Simulation summary

[r2SCAN+D4] CaAg2In (#194): cell volume V (Z = 2) = 179.2 Å³
[GGA-PBEsol] CoSi (#12): cell volume V = 183.9 Å³, number of atoms in the cell = 16
[PET-OMat-S+D3(BJ) (machine-learned potential)] KLi2AsBr6 (#148): cell volume V (hexagonal axes) = 888.6 Å³, number of atoms in the cell = 30
[GGA-PBEsol] CuZnTe2 (#156): cell volume V = 103.9 Å³, number of formula units Z = 1
[r²SCAN] Th2Si (I4/mcm): cell volume V (Z = 4) = 327.1 Å³
[GGA-PBEsol] SrPdAgAs2 (#129): cell volume V (10 atoms) = 203.8 Å³
[r2SCAN+rVV10] CoGeNS2 (#12): cell volume V (Z = 4) = 280.6 Å³
[SevenNet-l3i5 (machine-learned potential)] GeSiO4 (#65): cell volume V = 105.4 Å³, number of formula units Z = 2
[TPSS] Ti2CAs (#166): cell volume V (hexagonal axes, Z = 3) = 161.0 Å³
[r2SCAN+D3(BJ)] WS2 (#166): cell volume V (hexagonal axes) = 161.4 Å³, number of formula units Z = 3
[HSEsol] Mg31SnTe24S8 (Cmm2): cell volume V = 3875 Å³, number of formula units Z = 2
[HSE] SrAg2Al2 (#129): cell volume V (Z = 2) = 223.0 Å³
[r2SCAN+rVV10] CsRbSnGeI4Br2 (P21): cell volume V = 817.2 Å³, number of atoms in the cell = 20
[GGA-PBEsol] Ba2ZnF6 (#139): cell volume V (Z = 2) = 267.0 Å³
[SCAN+rVV10] CsSiH3 (#11): cell volume V (10 atoms) = 203.3 Å³
[PBE+D3(BJ)] W3MoS8 (#6): cell volume V = 211.9 Å³, number of atoms in the cell = 12
[HSE12s] Li3Ga (#225): cell volume V (16 atoms) = 259.4 Å³
[r²SCAN] Cs3EuSb2O6 (P-3m1): cell volume V (Z = 1) = 274.0 Å³
[r2SCANh] Ga16Mo7SeO48 (#69): cell volume V = 2917 Å³, number of atoms in the cell = 288
[GGA-PBEsol] Rb2NaBiF6 (#123): cell volume V (Z = 1) = 192.0 Å³, volume per atom = 19.20 Å³
[r²SCAN] MgGa2Te4 (#7): cell volume V = 457.9 Å³, number of atoms in the cell = 14
[r2SCAN+rVV10] Ni2AlSi2 (#164): cell volume V = 62.19 Å³, number of formula units Z = 1
[SevenNet-l3i5 (machine-learned potential)] ScZrRu2 (#225): cell volume V (Z = 4) = 273.4 Å³, volume per atom = 17.09 Å³
[GGA-PBE] BeY2As2Te (#187): cell volume V (6 atoms) = 179.0 Å³